6H-zinc(II) sulfide, hole-type charge carriers by r2SCAN + spin-orbit coupling -> Seebeck coefficient at 300 K (doping 1e+19 per cm³) 361 μV/K, Seebeck coefficient at 300 K (doping 1e+20 per cm³) 180 μV/K, Seebeck coefficient at 300 K (doping 1e+21 per cm³) 62 μV/K
Bi2Ge2Se5 (P-3m1), electrons by r2SCAN + spin-orbit coupling (remark: The undoped crystal's own electrons and holes change the coefficient by 10 μV/K or more up to 10¹⁹ per cm³ at 600 K and up to 10²⁰ at 900 K, and the second set's often at heavier doping and lower temperature too. Those values, of which some even have their sign reversed, hang on the gap, and on giving electrons and holes the same relaxation time. r2SCAN usually makes a gap too narrow. HSE06 gives these bands a gap of 0.39 eV) -> Seebeck coefficient at 300 K (doping 1e+18 per cm³) -302 μV/K, Seebeck coefficient at 300 K (doping 1e+19 per cm³) -146 μV/K, Seebeck coefficient at 300 K (doping 1e+20 per cm³) -72 μV/K
B2 TiRu (Pm-3m), electrons by HSE06 + spin-orbit coupling -> Seebeck coefficient at 300 K (doping 1e+18 per cm³) 1 μV/K, Seebeck coefficient at 300 K (doping 1e+19 per cm³) 1 μV/K, Seebeck coefficient at 300 K (doping 1e+20 per cm³) 1 μV/K, Seebeck coefficient at 300 K (doping 1e+21 per cm³) 0 μV/K
SnCaN2 (R-3m, No. 166), hole-type charge carriers by HSE06 + spin-orbit coupling -> Seebeck coefficient at 300 K (doping 1e+18 per cm³) 673 μV/K, Seebeck coefficient at 300 K (doping 1e+19 per cm³) 475 μV/K, Seebeck coefficient at 300 K (doping 1e+20 per cm³) 280 μV/K, Seebeck coefficient at 300 K (doping 1e+21 per cm³) 116 μV/K
Pt2BaP3 (P2_1/c, No. 14), n-type carriers by HSE06 + spin-orbit coupling -> Seebeck coefficient at 300 K (doping 1e+18 per cm³) -544 μV/K, Seebeck coefficient at 300 K (doping 1e+19 per cm³) -348 μV/K, Seebeck coefficient at 300 K (doping 1e+20 per cm³) -170 μV/K, Seebeck coefficient at 300 K (doping 1e+21 per cm³) -53 μV/K
holmium pentaphosphide (HoP5) (P2_1/m, No. 11), hole-type charge carriers by hybrid DFT (HSE06) -> Seebeck coefficient at 300 K (doping 1e+18 per cm³) 446 μV/K, Seebeck coefficient at 300 K (doping 1e+19 per cm³) 254 μV/K, Seebeck coefficient at 300 K (doping 1e+20 per cm³) 98 μV/K, Seebeck coefficient at 300 K (doping 1e+21 per cm³) 50 μV/K
In4BiAgS8 (R3m, No. 160), n-type carriers by HSE06 + spin-orbit coupling -> Seebeck coefficient at 300 K (doping 1e+18 per cm³) -284 μV/K, Seebeck coefficient at 300 K (doping 1e+19 per cm³) -113 μV/K, Seebeck coefficient at 300 K (doping 1e+20 per cm³) -28 μV/K
SnHgCu2TeSe3 (Cm, No. 8), hole-type charge carriers by r2SCAN + spin-orbit coupling (remark: The undoped crystal's own electrons and holes change the coefficient by 10 μV/K or more up to 10²⁰ per cm³ at 300 K, up to 10²⁰ at 600 K and up to 10²⁰ at 900 K, and the second set's often at heavier doping and lower temperature too. Those values, of which some even have their sign reversed, hang on the overlap, and on giving electrons and holes the same relaxation time. r2SCAN can close a real gap) -> Seebeck coefficient at 300 K (doping 1e+18 per cm³) -20 μV/K, Seebeck coefficient at 300 K (doping 1e+19 per cm³) 6 μV/K, Seebeck coefficient at 300 K (doping 1e+20 per cm³) 95 μV/K, Seebeck coefficient at 300 K (doping 1e+21 per cm³) 54 μV/K
ScGaB2O6 (R-3, No. 148), hole-type charge carriers by r2SCAN + spin-orbit coupling -> Seebeck coefficient at 300 K (doping 1e+18 per cm³) 739 μV/K, Seebeck coefficient at 300 K (doping 1e+19 per cm³) 541 μV/K, Seebeck coefficient at 300 K (doping 1e+20 per cm³) 344 μV/K, Seebeck coefficient at 300 K (doping 1e+21 per cm³) 163 μV/K
BiInS2 (C2/c), holes by HSE06 + spin-orbit coupling -> Seebeck coefficient at 300 K (doping 1e+20 per cm³) -1 μV/K
In2F3 (C2/m, No. 12), n-type carriers by r2SCAN + spin-orbit coupling -> Seebeck coefficient at 300 K (doping 1e+18 per cm³) -442 μV/K, Seebeck coefficient at 300 K (doping 1e+19 per cm³) -249 μV/K, Seebeck coefficient at 300 K (doping 1e+20 per cm³) -90 μV/K, Seebeck coefficient at 300 K (doping 1e+21 per cm³) -24 μV/K
SrCa3Ge2 (Pmc21), holes by r2SCAN + spin-orbit coupling (remark: The undoped crystal's own electrons and holes change the coefficient by 10 μV/K or more up to 10¹⁸ per cm³ at 600 K and up to 10¹⁹ at 900 K, and the second set's often at heavier doping and lower temperature too. Those values, of which some even have their sign reversed, hang on the gap, and on giving electrons and holes the same relaxation time. r2SCAN usually makes a gap too narrow. HSE06 gives these bands a gap of 0.81 eV) -> Seebeck coefficient at 300 K (doping 1e+18 per cm³) 502 μV/K, Seebeck coefficient at 300 K (doping 1e+19 per cm³) 306 μV/K, Seebeck coefficient at 300 K (doping 1e+20 per cm³) 134 μV/K, Seebeck coefficient at 300 K (doping 1e+21 per cm³) 48 μV/K
TaTl3S4 (I-43m, No. 217), hole-type charge carriers by HSE06 + spin-orbit coupling -> Seebeck coefficient at 300 K (doping 1e+18 per cm³) 680 μV/K, Seebeck coefficient at 300 K (doping 1e+19 per cm³) 482 μV/K, Seebeck coefficient at 300 K (doping 1e+20 per cm³) 286 μV/K, Seebeck coefficient at 300 K (doping 1e+21 per cm³) 109 μV/K
tetragonal stannous oxide, n-type carriers by HSE06 + spin-orbit coupling -> Seebeck coefficient at 300 K (doping 1e+18 per cm³) -389 μV/K, Seebeck coefficient at 300 K (doping 1e+19 per cm³) -205 μV/K, Seebeck coefficient at 300 K (doping 1e+20 per cm³) -63 μV/K
Y2CaF8 (Fmm2, No. 42), n-type carriers by r2SCAN + spin-orbit coupling -> Seebeck coefficient at 300 K (doping 1e+18 per cm³) -435 μV/K, Seebeck coefficient at 300 K (doping 1e+19 per cm³) -242 μV/K, Seebeck coefficient at 300 K (doping 1e+20 per cm³) -86 μV/K, Seebeck coefficient at 300 K (doping 1e+21 per cm³) -24 μV/K
SD-Li2PO2N, hole-type charge carriers by r2SCAN + spin-orbit coupling (remark: The holes are so heavy that they may hop rather than move in bands, which the calculation assumes) -> Seebeck coefficient at 300 K (doping 1e+18 per cm³) 825 μV/K, Seebeck coefficient at 300 K (doping 1e+19 per cm³) 626 μV/K, Seebeck coefficient at 300 K (doping 1e+20 per cm³) 429 μV/K, Seebeck coefficient at 300 K (doping 1e+21 per cm³) 238 μV/K
Cu4CdZnSn2S8 (P-42m), holes by HSE06 + spin-orbit coupling -> Seebeck coefficient at 300 K (doping 1e+18 per cm³) 594 μV/K, Seebeck coefficient at 300 K (doping 1e+19 per cm³) 397 μV/K, Seebeck coefficient at 300 K (doping 1e+20 per cm³) 208 μV/K, Seebeck coefficient at 300 K (doping 1e+21 per cm³) 59 μV/K
CDP (CsH2PO4) (P2_1, No. 4), n-type carriers by HSE06 + spin-orbit coupling -> Seebeck coefficient at 300 K (doping 1e+18 per cm³) -397 μV/K, Seebeck coefficient at 300 K (doping 1e+19 per cm³) -207 μV/K, Seebeck coefficient at 300 K (doping 1e+20 per cm³) -65 μV/K
MgAg2GeTe4 (I-42m, No. 121), hole-type charge carriers by HSE06 + spin-orbit coupling -> Seebeck coefficient at 300 K (doping 1e+18 per cm³) 384 μV/K, Seebeck coefficient at 300 K (doping 1e+19 per cm³) 216 μV/K, Seebeck coefficient at 300 K (doping 1e+20 per cm³) 102 μV/K, Seebeck coefficient at 300 K (doping 1e+21 per cm³) 37 μV/K
mercuric molybdate (HgMoO4) (C2/c, No. 15), n-type carriers by r2SCAN + spin-orbit coupling -> Seebeck coefficient at 300 K (doping 1e+18 per cm³) -596 μV/K, Seebeck coefficient at 300 K (doping 1e+19 per cm³) -399 μV/K, Seebeck coefficient at 300 K (doping 1e+20 per cm³) -215 μV/K, Seebeck coefficient at 300 K (doping 1e+21 per cm³) -100 μV/K
Sr2BaAs4 (Fdd2, No. 43), n-type carriers by HSE06 + spin-orbit coupling -> Seebeck coefficient at 300 K (doping 1e+18 per cm³) -451 μV/K, Seebeck coefficient at 300 K (doping 1e+19 per cm³) -257 μV/K, Seebeck coefficient at 300 K (doping 1e+20 per cm³) -96 μV/K, Seebeck coefficient at 300 K (doping 1e+21 per cm³) -42 μV/K
CdZn4Te5 (P3m1), electrons by r2SCAN + spin-orbit coupling -> Seebeck coefficient at 300 K (doping 1e+18 per cm³) -223 μV/K, Seebeck coefficient at 300 K (doping 1e+19 per cm³) -79 μV/K, Seebeck coefficient at 300 K (doping 1e+20 per cm³) -39 μV/K
CsSCN (Pnma), holes by HSE06 + spin-orbit coupling -> Seebeck coefficient at 300 K (doping 1e+18 per cm³) 776 μV/K, Seebeck coefficient at 300 K (doping 1e+19 per cm³) 578 μV/K, Seebeck coefficient at 300 K (doping 1e+20 per cm³) 379 μV/K, Seebeck coefficient at 300 K (doping 1e+21 per cm³) 180 μV/K
AlMg14CuO16 (Pmmm, No. 47), n-type carriers by r2SCAN + spin-orbit coupling -> Seebeck coefficient at 300 K (doping 1e+18 per cm³) -369 μV/K, Seebeck coefficient at 300 K (doping 1e+19 per cm³) -182 μV/K, Seebeck coefficient at 300 K (doping 1e+20 per cm³) -53 μV/K